Simulation summary

Crystal, Space group, Method, Remark, Result
rhombohedral SrCaTe2 (strontium calcium telluride), No. 166, r2SCAN meta-GGA, -, volume of the conventional unit cell (hexagonal axes) 421.6 Å³; number of formula units Z 3; volume per atom 35.13 Å³
SrHfF6, R-3m, r²SCAN+rVV10, -, conventional cell volume (hexagonal axes) 331.4 Å³; number of formula units Z 3
Li3Mn4AgBi4, P-4m2, r²SCAN+rVV10, -, cell volume V (12 atoms) 277.2 Å³
tetragonal SrMgS2 (strontium magnesium sulfide), No. 123, PET-OMAD-S (machine-learned potential), -, unit-cell volume 90.59 Å³; number of formula units Z 1; volume per atom 22.65 Å³
tetragonal IrPtNi2Si2 (iridium platinum nickel silicide), No. 99, vdW-DF3-opt2, -, unit cell volume (Z = 1) 75.22 Å³
cubic La2ZnTiO6 (lanthanum zinc titanium oxide), No. 225, r2SCAN meta-GGA, -, volume of the unit cell 485.6 Å³; number of formula units Z 4
K8TeSe3, Pm-3m, PBEsol+D3(BJ), -, volume of the conventional unit cell 431.9 Å³; number of formula units Z 1; volume per atom 35.99 Å³
hexagonal CsRbMg2Cl6 (cesium rubidium magnesium chloride), No. 187, DFT-LDA, -, unit cell volume (10 atoms) 252.6 Å³
cubic CrNi5 intermetallic, No. 216, HSE06 hybrid DFT, not the ground state, unit cell volume 289.6 Å³; number of formula units Z 4
cubic Zn3Bi2 intermetallic, No. 224, SevenNet-0 (machine-learned potential), -, unit-cell volume (Z = 2) 291.9 Å³
In3PNSb, Imm2, MACE-MPA-0 (machine-learned potential), -, volume of the conventional unit cell (12 atoms) 300.7 Å³
Zr3MoN2, Imm2, DFT-LDA, -, unit-cell volume 176.5 Å³; number of atoms in the cell 12; volume per atom 14.71 Å³
tetragonal HgZnSe2 (mercury zinc selenide), No. 122, PET-OMat-S (machine-learned potential), -, cell volume V 431.0 Å³; number of atoms in the cell 16
tetragonal Sr2BaIn intermetallic, No. 99, DFT-LDA, -, cell volume V (4 atoms) 166.9 Å³
trigonal Ta5W intermetallic, No. 164, vdW-DF3-opt2, -, unit cell volume (Z = 1) 104.9 Å³; volume per atom 17.49 Å³
Ba2Al3Ge, Pmm2, r2SCAN meta-GGA, -, unit cell volume 180.7 Å³; number of formula units Z 1